{"formula": "Cu2HfO4", "sg": "I41/a, No. 88", "xc": "r2SCAN+rVV10", "volume of the unit cell [Å³]": 279.2, "number of formula units Z": 4}
{"formula": "Sn2GeC2", "sg": "R3m, No. 160", "xc": "MACE-MPA-0 (machine-learned potential)", "volume of the unit cell (hexagonal axes) [Å³]": 510.7, "number of formula units Z": 6}
{"formula": "HfV3Mg2C2", "sg": "P3m1, No. 156", "xc": "DFT (PBEsol)", "volume of the unit cell [Å³]": 114.2, "number of atoms in the cell": 8}
{"formula": "LaGa3", "sg": "C2/m, No. 12", "xc": "DFT (r2SCAN)", "volume of the unit cell [Å³]": 344.7, "number of formula units Z": 4}
{"formula": "Sc3VRu4", "sg": "P4/mmm, No. 123", "xc": "DFT (r2SCAN)", "volume of the unit cell [Å³]": 124.0, "number of atoms in the cell": 8, "volume per atom [Å³]": 15.50}
{"formula": "K2Zn3Sn2Sb6", "sg": "I-43m, No. 217", "xc": "DFT (r2SCAN)", "volume of the unit cell [Å³]": 1550, "number of formula units Z": 4}
{"formula": "Hg4Sc2O5", "sg": "C2/m, No. 12", "xc": "DFT (r2SCAN)", "volume of the unit cell [Å³]": 364.5, "number of atoms in the cell": 22}
{"formula": "NaGaVO4", "sg": "I-4, No. 82", "xc": "DFT (PBEsol)", "volume of the unit cell [Å³]": 210.9, "number of formula units Z": 2}
{"formula": "LiSrGaP2", "sg": "I-4m2, No. 119", "xc": "WC", "volume of the unit cell (Z = 2) [Å³]": 195.0}
{"formula": "FeNi5", "sg": "Cmmm", "xc": "PET-OMat-S (machine-learned potential)", "volume of the unit cell (Z = 2) [Å³]": 130.9}
{"formula": "wurtzite ZnSe", "sg": "P63mc", "xc": "DFT (PBEsol)", "volume of the unit cell [Å³]": 89.69, "number of formula units Z": 2}
{"formula": "KCu4Se4", "sg": "P-3m1, No. 164", "xc": "DFT (r2SCAN)", "volume of the unit cell [Å³]": 186.9, "number of formula units Z": 1, "volume per atom [Å³]": 20.77}
{"formula": "LaSi2Sb", "sg": "P4/mmm, No. 123", "xc": "DFT (r2SCAN)", "volume of the unit cell [Å³]": 91.34, "number of formula units Z": 1}
{"formula": "KNa3InGa3BiSb15", "sg": "Pm, No. 6", "xc": "r2SCAN+rVV10", "volume of the unit cell [Å³]": 753.4, "number of formula units Z": 1}
{"formula": "Sc2Pt6B", "sg": "Fm-3m, No. 225", "xc": "OFR2", "volume of the unit cell [Å³]": 542.3, "number of formula units Z": 4, "volume per atom [Å³]": 15.07}
{"formula": "bismuth niobate", "sg": "C2/c, No. 15", "xc": "DFT (PBEsol)", "volume of the unit cell (24 atoms) [Å³]": 312.0}
{"formula": "In2BN2As", "sg": "Imm2, No. 44", "xc": "PET-MAD-S 1.6 (machine-learned potential)", "volume of the unit cell [Å³]": 177.7, "number of formula units Z": 2, "volume per atom [Å³]": 14.81}
{"formula": "Y3ScO6", "sg": "R-3, No. 148", "xc": "DFT (r2SCAN)", "volume of the unit cell (hexagonal axes) [Å³]": 848.5, "number of formula units Z": 6, "volume per atom [Å³]": 14.14}
{"formula": "Ru5Ge", "sg": "Cmmm, No. 65", "xc": "DFT (r2SCAN)", "volume of the unit cell (Z = 2) [Å³]": 165.9}
{"formula": "NbPtS4", "sg": "P2/m, No. 10", "xc": "GFN1-xTB (tight binding)", "remark": "doubtful: it relaxed to a cell whose proportions differ from the given one's by over 8%", "volume of the unit cell (6 atoms) [Å³]": 97.75}
{"formula": "HfPt2S3Se3", "sg": "P3m1, No. 156", "xc": "vdW-DF", "volume of the unit cell [Å³]": 211.0, "number of atoms in the cell": 9}
{"formula": "Ba3Nb2ZrO9", "sg": "P-3m1", "xc": "DFT (PBEsol)", "volume of the unit cell (Z = 1) [Å³]": 207.9}
{"formula": "Cu2Zn2F7", "sg": "C2/m, No. 12", "xc": "DFT (PBEsol)", "volume of the unit cell [Å³]": 300.9, "number of atoms in the cell": 22}
{"formula": "Sc3Pd2Cu", "sg": "P4/mmm, No. 123", "xc": "HSE03", "volume of the unit cell [Å³]": 107.1, "number of formula units Z": 1}
{"formula": "NaLi2BiI6", "sg": "R3", "xc": "AM05", "volume of the unit cell (hexagonal axes) [Å³]": 1079, "number of atoms in the cell": 30}
{"formula": "TlYTe2", "sg": "R3m, No. 160", "xc": "HISS", "volume of the unit cell (hexagonal axes, Z = 3) [Å³]": 421.2}
{"formula": "NbS2H", "sg": "R3m", "xc": "SevenNet-0+D3(BJ) (machine-learned potential)", "volume of the unit cell (hexagonal axes) [Å³]": 188.0, "number of atoms in the cell": 12, "volume per atom [Å³]": 15.67}
{"formula": "IrPdNi2Ge2", "sg": "P4mm, No. 99", "xc": "HSE03", "volume of the unit cell (6 atoms) [Å³]": 78.91}
{"formula": "ZrPSe", "sg": "P4/nmm, No. 129", "xc": "DFT (r2SCAN)", "volume of the unit cell (Z = 2) [Å³]": 122.1}
{"formula": "A15 Ta3Sb", "xc": "DFT (PBEsol)", "volume of the unit cell [Å³]": 143.8, "number of formula units Z": 2}
{"formula": "C4H10F4SiS2", "sg": "P21/c, No. 14", "xc": "r2SCAN+D3(BJ)", "volume of the unit cell [Å³]": 826.3, "number of atoms in the cell": 84}
{"formula": "HgBe5S3Se3", "sg": "P3m1", "xc": "DFT (PBEsol)", "volume of the unit cell [Å³]": 205.5, "number of atoms in the cell": 12, "volume per atom [Å³]": 17.12}